Simulation summary

DFT (r2SCAN) predicts that Cs3H2F in Immm (-0.75% biaxial strain in the (001) plane) has a largest Cs–ligand distance in the first coordination shell of 3.189 Å and a strain component in the direction normal to (001) of 0.558 %.